Computed values

Compound & Symmetry & Functional & Result \\
\hline
orthorhombic Zn2Pd3Si & Cmmm, #65 & r2SCAN meta-GGA & unit cell volume (Z = 4) 333.1 Å³ \\
rhombohedral NbVCSi & R3m, #160 & DFT (PBE) & unit cell volume (hexagonal axes) 155.7 Å³; number of formula units Z 3 \\
rhombohedral Sn2Li2CsGe2 & R-3m, #166 & r2SCAN meta-GGA & unit cell volume (hexagonal axes, Z = 3) 564.3 Å³ \\
trigonal Zr2N2Te & P-3m1, #164 & HSE06 hybrid DFT & unit cell volume 82.65 Å³; number of atoms in the cell 5 \\
Li2NbTaO6 & R3 & DFT (PBEsol) & unit cell volume (hexagonal axes) 332.3 Å³; number of formula units Z 3; volume per atom 11.08 Å³ \\
tetragonal VTi2Si2 & P4/mbm, #127 & DFT (PBEsol) & unit cell volume 141.8 Å³; number of formula units Z 2 \\
hexagonal Zn3Au2Y & P6/mmm, #191 & DFT-LDA & unit cell volume 102.3 Å³; number of atoms in the cell 6; volume per atom 17.05 Å³ \\
CsCl-type TlI & Pm-3m & BEEF-vdW & unit cell volume 82.68 Å³; number of atoms in the cell 2 \\
Cu2S & Fm-3m & r2SCAN+rVV10 & unit cell volume (12 atoms) 166.7 Å³ \\
WIr5Al4 & P4/mmm & HSEsol & unit cell volume 133.2 Å³; number of formula units Z 1 \\
orthorhombic PdMgEu & Pnma, #62 & r2SCAN meta-GGA & unit cell volume 280.9 Å³; number of formula units Z 4 \\
ScNbP & Pnma & DFT (PBEsol) & unit cell volume (Z = 4) 199.1 Å³ \\